First-principles data

## MgSO4 (space group Cmcm)
DFT (r2SCAN) results
volume of the unit cell (24 atoms): 278.0 Å³

## Ti3SiGe4 (space group P-43m)
MACE-MPA-0 (machine-learned potential) results
unit cell volume: 209.8 Å³
number of atoms in the cell: 8

## trigonal Ga₃AlIn₂N₆ (space group P31m, No. 157)
PBE+D3(BJ) results
volume of the unit cell: 151.4 Å³
number of atoms in the cell: 12
volume per atom: 12.62 Å³

## tetragonal NaSrP (space group P4/nmm, No. 129)
r2SCAN+rVV10 results
unit cell volume (Z = 2): 151.8 Å³

## tetragonal MgRh₂Ni (space group I4̄m2, No. 119)
DFT (PBEsol) results
volume of the conventional unit cell: 105.9 Å³
number of atoms in the cell: 8

## tetragonal TiRu₄AlSi₂ (space group P4/mmm, No. 123)
DFT (r2SCAN) results
volume of the unit cell (8 atoms): 103.4 Å³

## Mg2S2Cl3 (space group P-1)
DFT (r2SCAN) results
unit cell volume: 749.8 Å³
number of formula units Z: 4

## hexagonal AgF (silver fluoride) (space group P6₃/mmc, No. 194)
DFT (r2SCAN) results
conventional cell volume (4 atoms): 56.68 Å³